DFT results

At the r2SCAN+rVV10 level, Bi2Mg (space group Cmcm, No. 63) shows a volume-normalised absorption cross-section of a small spherical particle in water over 400–700 nm of 13 μm²/μm³ and a volume-normalised absorption cross-section of a small spherical particle in water over 700–1350 nm of 3.2 μm²/μm³. According to r2SCAN meta-GGA, Pd4Zr3Ge2Si2 (space group Immm, No. 71) has a volume-normalised absorption cross-section of a small spherical particle in water over 400–700 nm of 12 μm²/μm³ and a volume-normalised absorption cross-section of a small spherical particle in water over 700–1350 nm of 4.6 μm²/μm³. At the r2SCAN meta-GGA level, RhFe2V (space group P4/mmm, No. 123) shows a volume-normalised absorption cross-section of a small spherical particle in water over 400–700 nm of 7.9 μm²/μm³ and a volume-normalised absorption cross-section of a small spherical particle in water over 700–1350 nm of 3.5 μm²/μm³. At the r2SCAN meta-GGA level, Ir5Cr (space group Cmmm, No. 65) shows a volume-normalised absorption cross-section of a small spherical particle in water over 400–700 nm of 7.4 μm²/μm³ and a volume-normalised absorption cross-section of a small spherical particle in water over 700–1350 nm of 2.7 μm²/μm³. According to r2SCAN meta-GGA, GaAgSr (space group Pnma, No. 62) has a volume-normalised absorption cross-section of a small spherical particle in water over 400–700 nm of 24 μm²/μm³ and a volume-normalised absorption cross-section of a small spherical particle in water over 700–1350 nm of 7.1 μm²/μm³. At the r2SCAN meta-GGA level, Au2Ag7Pt2 (space group C2/m, No. 12) shows a volume-normalised absorption cross-section of a small spherical particle in water over 400–700 nm of 22 μm²/μm³ and a volume-normalised absorption cross-section of a small spherical particle in water over 700–1350 nm of 4.7 μm²/μm³. At the r2SCAN meta-GGA level, Ga3Cu4Y2Si (space group P-4m2, No. 115) shows a volume-normalised absorption cross-section of a small spherical particle in water over 400–700 nm of 21 μm²/μm³ and a volume-normalised absorption cross-section of a small spherical particle in water over 700–1350 nm of 6.0 μm²/μm³. At the r2SCAN meta-GGA level, Y4IrGa3 (space group Pmm2) shows a volume-normalised absorption cross-section of a small spherical particle in water over 400–700 nm of 22 μm²/μm³ and a volume-normalised absorption cross-section of a small spherical particle in water over 700–1350 nm of 6.6 μm²/μm³.